First-principles data

CsNi3F12 (P-3) / r2SCAN+U / unit-cell volume 225.6 Å³ / number of formula units Z 1
Ba2MnNbO6 (Fm-3m) / DFT (r2SCAN) / unit-cell volume 531.2 Å³ / number of atoms in the cell 40
tetradymite-type Sb2SeTe2 (R-3m) / r2SCAN+D3(BJ) / unit-cell volume (hexagonal axes) 462.1 Å³ / number of atoms in the cell 15 / volume per atom 30.81 Å³
Cs3Ac3PaS8 (R-3m) / r2SCAN+rVV10 / unit-cell volume (hexagonal axes, Z = 3) 1612 Å³ / volume per atom 35.83 Å³
Pt4NiAl4Co (Amm2) / r2SCAN+rVV10 / unit-cell volume 271.5 Å³ / number of atoms in the cell 20
MnSbF8 (C2/m) / r2SCAN+U+rVV10 / unit-cell volume 253.6 Å³ / number of atoms in the cell 20
GaAlSb2 (P-4m2) / MS2 / unit-cell volume 115.5 Å³ / number of formula units Z 1
BaEu2(BO3)2 (Cm) / DFT (r2SCAN) / unit-cell volume (Z = 2) 304.9 Å³
MgLi2SnTe4 (I-4) / hybrid DFT (HSE06) / unit-cell volume (16 atoms) 525.6 Å³
LaSbO2Te (I4mm) / TM / unit-cell volume 196.5 Å³ / number of atoms in the cell 10
FeW7(P2O7)8 (P-1) / r2SCAN+U / unit-cell volume 1043 Å³ / number of formula units Z 1
SiSe3 (C2/m) / r2SCAN+rVV10 / unit-cell volume (16 atoms) 460.6 Å³
Sr2Mg5Ag5 (Pmmm) / WC / unit-cell volume 276.3 Å³ / number of atoms in the cell 12
InGaAl2O6 (Cm) / PW91 / unit-cell volume (20 atoms) 224.3 Å³
Tl2Ga2S3Te (P3m1) / DFT (LDA) / unit-cell volume 202.9 Å³ / number of atoms in the cell 8
B-Nb2O5 (C2/c) / DFT (r2SCAN) / unit-cell volume 337.9 Å³ / number of formula units Z 4